formula & space group & system & functional & energy of cleavage [J m-2] \\
\hline
MgSn$_7$O$_8$ & Amm2 & 2D slab, 2 layers & rev-vdW-DF2 & 0.4 \\
monoclinic HfTiSnS6 & Cm, #8 & 2D sheet, 2-layer stack & PET-OMat-S+D3(BJ) (machine-learned potential) & 0.4 \\
AlSCl & P3m1 & 2D slab, 1 layer & PET-MAD-S 1.6+D3(BJ) (machine-learned potential) & 0.3 \\
TaMoS$_2$Te$_2$ & Pm & 2D slab, 3 layers & r²SCAN+rVV10 & 0.5 \\
NbVS$_5$ & P2$_1$/m & 2D slab, 2 layers & rVV10 & 0.5 \\
TaMnTe$_2$ & P2$_1$/c & 2D slab, 1 layer & rVV10 & 0.5 \\
Mo$_5$S$_6$Se$_4$ & Cm & 2D slab, 1 layer & PET-MAD-S 1.6+D3(BJ) (machine-learned potential) & 0.5 \\
TiSnS$_3$Se & Pm & 2D slab, 2 layers & rVV10 & 0.4 \\